When Zn5NiO6 (zinc nickel oxide) (space group C2/m, monoclinic) is calculated with PBEsol+SOC (remark: another spin order may be lower), the magnetic moment is 2.00 μB per formula unit.
We ran DFT (LDA) on U2Cu2In intermetallic (space group P4/mbm, tetragonal) (remark: not the ground state) and found that its magnetic moment is 5.13 μB per formula unit.
We ran r2SCAN+rVV10 on RbSnBr3 (rubidium tin tribromide) (space group Pmc21, orthorhombic) and found that its magnetic moment is 0.00 μB per formula unit.
When Ba2PbCl6 (barium lead chloride) (space group P31c, trigonal) is calculated with r2SCAN+rVV10, the magnetic moment is 0.00 μB per formula unit.
When CuGaGe2P4 (space group I-4, tetragonal) is calculated with r2SCAN+rVV10, the magnetic moment is 0.00 μB per formula unit.
When MnCoGe2 (space group P6/mmm) is calculated with WC (remark: other calculations of this phase find no net moment), the magnetic moment is 1.64 μB per formula unit.
We ran r2SCAN+rVV10 on Ac3IrIn intermetallic (space group Pm-3m, cubic) and found that its magnetic moment is 0.00 μB per formula unit.
When AgScO2 (space group P63/mmc) is calculated with hybrid DFT (HSE06), the magnetic moment is 0.00 μB per formula unit.
We ran DFT (r2SCAN) on KZn(CO3)F (space group P-6c2, hexagonal) and found that its magnetic moment is 0.00 μB per formula unit.
When UCuSb2 (uranium copper antimonide) (space group P4/nmm, tetragonal) is calculated with DFT (LDA) (remark: another spin order may be lower), the magnetic moment is 2.23 μB per formula unit.
When Li9AgCd2 intermetallic (space group P-1, triclinic) is calculated with r2SCAN+rVV10, the magnetic moment is 0.00 μB per formula unit.
We ran DFT (r2SCAN) on La2YRuO6 (lanthanum yttrium ruthenium oxide) (space group P21/c, monoclinic) (remark: the magnetic order is undecided) and found that its magnetic moment is 1.0 μB per formula unit.